Crystal	Space group	Method	Result
Pd4AgAu5	#123	r2SCAN meta-GGA	interband contribution to ε_2 at 0.5 eV 22; interband contribution to ε_2 at 0.75 eV 32; interband contribution to ε_2 at 1 eV 39; interband contribution to ε_2 at 1.25 eV 34; interband contribution to ε_2 at 1.5 eV 23; interband contribution to ε_2 at 2 eV 15
HfNiCuAl	#216	r2SCAN meta-GGA	interband contribution to ε_2 at 3 eV 14; interband contribution to ε_2 at 5 eV 13
Mg2AuAl3	P63/mmc	r2SCAN meta-GGA	interband contribution to ε_2 at 3 eV 16; interband contribution to ε_2 at 5 eV 3.3
La4CoNi	#11	r2SCAN meta-GGA	interband contribution to ε_2 at 0.5 eV 66; interband contribution to ε_2 at 0.75 eV 52; interband contribution to ε_2 at 1 eV 47; interband contribution to ε_2 at 1.25 eV 32; interband contribution to ε_2 at 1.5 eV 28; interband contribution to ε_2 at 2 eV 21
Nb5Se2S2	#12	r2SCAN meta-GGA	interband contribution to ε_2 at 0.5 eV 70; interband contribution to ε_2 at 0.75 eV 48; interband contribution to ε_2 at 1 eV 36; interband contribution to ε_2 at 1.25 eV 23; interband contribution to ε_2 at 1.5 eV 20; interband contribution to ε_2 at 2 eV 20
AgMo6Te6	#12	r²SCAN+rVV10	interband contribution to ε_2 at 3 eV 17; interband contribution to ε_2 at 5 eV 12
Mn7GeN2	P4/mmm	r2SCAN meta-GGA	interband contribution to ε_2 at 3 eV 12; interband contribution to ε_2 at 5 eV 8.3
La2Ni3Ge5	#72	r2SCAN meta-GGA	interband contribution to ε_2 at 3 eV 14; interband contribution to ε_2 at 5 eV 11
CaPdAg2	#63	r2SCAN meta-GGA	interband contribution to ε_2 at 3 eV 8.2; interband contribution to ε_2 at 5 eV 3.8
ScCo2Ga	#123	r2SCAN meta-GGA	interband contribution to ε_2 at 0.5 eV 51; interband contribution to ε_2 at 0.75 eV 51; interband contribution to ε_2 at 1 eV 27; interband contribution to ε_2 at 1.25 eV 24; interband contribution to ε_2 at 1.5 eV 29; interband contribution to ε_2 at 2 eV 28
MgScZrS4	Imma	r2SCAN meta-GGA	interband contribution to ε_2 at 0.5 eV 1.4; interband contribution to ε_2 at 0.75 eV 1.6; interband contribution to ε_2 at 1 eV 1.8; interband contribution to ε_2 at 1.25 eV 0.70; interband contribution to ε_2 at 1.5 eV 0.33; interband contribution to ε_2 at 2 eV 0.20
Y3SnTe2	#15	r²SCAN+rVV10	interband contribution to ε_2 at 0.5 eV 5.6; interband contribution to ε_2 at 0.75 eV 2.2; interband contribution to ε_2 at 1 eV 2.6; interband contribution to ε_2 at 1.25 eV 5.3; interband contribution to ε_2 at 1.5 eV 8.3; interband contribution to ε_2 at 2 eV 9.6